Simulation summary

crystal & symmetry & method & formation energy from the elements [eV per atom] \\
\hline
BaAgScSe3 & P21/m & r2SCAN+rVV10 & -1.69 \\
Ti-Ru-Ir compound Ti$_2$RuIr & Fm$\bar{3}$m, No. 225 & PBEsol & -0.78 \\
sillenite Bi$_{12}$SiO$_{20}$ & - & B3LYP & -1.36 \\
Ge$_3$Si$_4$C$_7$ & R3m, No. 160 & PBEsol & 0.02 \\
Sc-Au-Zn-Al compound ScAu$_4$ZnAl$_2$ & R$\bar{3}$m, No. 166 & r²SCAN & -0.48 \\
barium indium antimonide BaIn$_2$Sb$_4$ & Pnma, No. 62 & r2SCAN+rVV10 & -0.50 \\
Ba$_3$ZnTaNbO$_9$ & P3m1, No. 156 & MACE-MPA-0 (machine-learned potential) & -2.89 \\
hafnium rhenium silicide Hf$_9$Re$_4$Si & P6$_3$/mmc, No. 194 & r²SCAN & -0.41 \\